1. Ca2SnPF3 (space group P4/nmm): r2SCAN meta-GGA D_calc 3.76 g/cc, decomposition energy ΔEd (compound minus competing phases) 144 meV per atom, E_coh 4.72 eV per atom, N(EF) 0.23 per eV per atom
2. BaMoS₃ (space group P2₁/m): r2SCAN meta-GGA D_calc 4.19 g/cc, decomposition energy ΔEd (compound minus competing phases) 56 meV per atom, E_coh 4.81 eV per atom
3. LuTaN2O (space group P21/c): DFT (PBEsol) D_calc 10.93 g/cc, nearest-neighbor distance averaged over all atoms 2.047 Å, cell length a 5.750 Å, unit-cell parameter b 5.549 Å, c 7.616 Å, β (conventional cell) 90.29 degrees
4. rosiaite-type NiSb₂O₆ (space group P3̄1m): r²SCAN+U D_calc 6.42 g/cc, decomposition energy ΔEd (compound minus competing phases) 98 meV per atom
5. ZrWTe₄ (space group C2/m): r²SCAN+rVV10 D_calc 7.59 g/cc, decomposition energy ΔEd (compound minus competing phases) 100 meV per atom, E_coh 4.55 eV per atom, N(EF) 0.28 per eV per atom
6. Li2SrSiO4 (space group P3121): r²SCAN+rVV10 D_calc 3.60 g/cc, decomposition energy ΔEd (compound minus competing phases) -19 meV per atom, E_coh 5.61 eV per atom
7. Nb₇C₂ (space group C2/m): r2SCAN meta-GGA D_calc 7.99 g/cc, decomposition energy ΔEd (compound minus competing phases) 68 meV per atom, E_coh 7.02 eV per atom, N(EF) 0.61 per eV per atom
8. Ti₅O₈ (space group R3): r²SCAN+U D_calc 4.20 g/cc, decomposition energy ΔEd (compound minus competing phases) 26 meV per atom
9. Zr2TiAl3 (space group P63/mmc): r2SCAN meta-GGA D_calc 4.67 g/cc
10. Fe(NO3)2 (space group Pbca): r²SCAN+U+rVV10 D_calc 2.84 g/cc, decomposition energy ΔEd (compound minus competing phases) 22 meV per atom
11. Cr₅Sn (space group C2/m): r2SCAN meta-GGA D_calc 6.92 g/cc, decomposition energy ΔEd (compound minus competing phases) 113 meV per atom, E_coh 3.34 eV per atom, N(EF) 0.68 per eV per atom
12. Ti₆Sb₂O (space group P3̄m1): DFT (PBEsol) D_calc 6.52 g/cc, decomposition energy ΔEd (compound minus competing phases) 17 meV per atom, N(EF) 0.99 per eV per atom